DFT results

Task: estimate the r²SCAN result for Ba3Ru2O9 in R-3c.
Answer: energy of formation -2.0 eV per atom

Q: What does PBEsol give for GaAl2BP4 in R3m (remark: doubtful)?
A: The static permittivity is 11.

Task: estimate the r²SCAN result for VW3Cr4 in P4/mmm.
Answer: reflectance (450 nm) 58 %, reflectance (550 nm) 59 %, reflectance (633 nm) 61 % and reflectance (650 nm) 61 %

Q: What does r²SCAN give for ZrGeO4 in I41/a?
A: The energy of formation is -2.8 eV per atom.

Q: What does r²SCAN+rVV10 give for C7H4AgNO2S2 in P21/c?
A: The energy above hull is 299 meV/atom, the cohesive energy is 5.01 eV/atom and the density is 2.53 g/cm³.

Q: What does HSE06 give for MgCu2SnSeTe3 in Cm?
A: The mean electron mass is 0.12 electron masses.

Task: estimate the r²SCAN+rVV10 and r²SCAN result for zinc metaarsenite (ZnAs2O4) in P21/c.
Answer: strongest infrared line 592 cm-1, strongest infrared line's intensity 1168 km/mol, total infrared intensity 4435 km/mol and highest polar longitudinal frequency 803 cm-1

Q: What does HSE06 give for diiron silicide (Fe2Si) in P-3m1 (remark: doubtful)?
A: The volume is 12 Å³ per atom.